Simulation summary

According to PBEsol+DMFT, CrRh2Pt3 in Cm has a Sommerfeld constant of 31.278 mJ/(mol K²). At the PBEsol+DMFT level, MoS2Se2V in #160 (ε_biax = -0.8% in the (0001) plane) shows a Sommerfeld constant of 13.464 mJ/(mol K²). At the PBEsol+DMFT level, cubic BaMoO3 shows a Sommerfeld constant of 8.295 mJ/(mol K²). At the PBEsol+DMFT level, antiperovskite Co4N (ε_biax = +3% in the (111) plane) shows a Sommerfeld constant of 140.70 mJ/(mol K²).